r2SCAN meta-GGA gives Zr<sub>3</sub>La<sub>4</sub>O<sub>12</sub> (space group P1, #1) a largest linear electro-optic coefficient of 8.05 pm/V, a (n³r)_max of 74.5 pm/V and a max. EO figure of merit n³r/ε<sub>r</sub> (ε<sub>r</sub> parallel to the field) of 2.66 pm/V.

r2SCAN meta-GGA gives Ca<sub>2</sub>SrO<sub>3</sub> (space group P-3m1, #164) a calculated VBM–CBM gap of 3.95 eV.

r2SCAN shifted to the HSE06 gap gives CaO<sub>2</sub> (space group I4/mmm, #139) an energy at which direct absorption first reaches 1 per micrometre of 5.13 eV, a calculated absorption onset relative to the band gap of 0.10 eV, an energy at which direct absorption first reaches 10 per micrometre of 5.78 eV, a coefficient of direct absorption for 589 nm light of 0.00 per μm and an ideal solar cell efficiency for a 0.5 μm thick absorber with direct absorption only of 0.0 %.

r2SCAN+rVV10 gives Y8Ge3AsTe3 (space group R-3m) a number of 4d electrons per yttrium atom in filled states of 2.0, a number of 4s electrons per germanium atom in filled states of 1.4, a centre of gravity of the occupied Ge 4s states with respect to the Fermi energy of -8.22 eV, a number of 4p electrons per germanium atom in filled states of 3.3, a centre of gravity of the occupied Ge 4p states with respect to the Fermi energy of -1.77 eV and a number of 4s electrons per arsenic atom in filled states of 1.5.

r2SCAN meta-GGA predicts that W5Mo7 (space group P2/m) has a PDOS(E<sub>F</sub>) of tungsten 5d orbitals per eV per atom of W of 0.39 and a PDOS(E<sub>F</sub>) of molybdenum 4d orbitals per eV per atom of Mo of 0.47.

r2SCAN meta-GGA predicts that La2Zn7Ge (space group P-4m2) has an optical dielectric constant (real part, 633 nm) of -3.4 and an ε″(633 nm) of 23.

HSE06 hybrid DFT gives TiLaSiGe<sub>2</sub> (space group I-4m2, #119) (on the lattice of LaTiAlGe2) a mean density of states in a window of roughly ±0.2 eV centred on E<sub>F</sub> of 0.776 states/eV per atom.

r2SCAN meta-GGA gives SrRuB<sub>2</sub>O<sub>6</sub> (space group R-3, #148) a bulk modulus B<sub>0</sub> of 123 GPa.